| crystal | symmetry | functional | calculated spin-resolved band gap (one channel) [eV] |
|---|---|---|---|
| Li8YO6 | R-3 | HSE06 | 7.26 |
| K5O2Cl2 | C2/m | HSE06 | 4.43 |
| Ac2Mn2As2O3 | I4/mmm | HSE06 | 1.51 |
| SrCa7Mn7TiO22 | Cm | HSE06 | 2.77 |
| CsSr(CO3)2 | C2/c | HSE06 | 7.36 |
| PaCm2O6 | Immm | HSE06 | 5.12 |
| NaTl3Mn2Cl9 | P-3m1 | HSE06 | 5.10 |
| La2CuMnS5 | Cmc21 | HSE06 | 1.18 |
| Bi3MnSe6 | R3 | HSE06 | 1.90 |
| Cu3TiS4 | I-42m | HSE06 | 2.02 |
| Cs3K(O2)3 | R-3c | HSE06 | 5.13 |
| Ra3AlO5 | I4/mcm | HSE06 | 5.80 |
| MgMn2Se4 | Fd-3m | HSE06 | 2.70 |
| MnSbTe | P2_1/c | HSE06 | 0.87 |
| CrWO4 | P2_1/c | HSE06 | 3.27 |
| Eu5Sn2As6 | Pbam | HSE06 | 0.79 |
| Na2CrZr2S6 | C2/m | HSE06 | 2.33 |
| SrCe3V4O16 | P-4m2 | HSE06 | 4.32 |
| La3NiAl2O9 | P321 | HSE06 | 4.05 |
| RaCr5Se8 | C2/m | HSE06 | 1.72 |
| KNi3(CO3)4 | R32 | HSE06 | 5.17 |
| Li2Fe3PtO8 | R-3m | HSE06 | 2.82 |
| cobalt chromate | I4_1md | HSE06 | 2.72 |
| Fr3Fe2Cl8 | C2/m | HSE06 | 6.00 |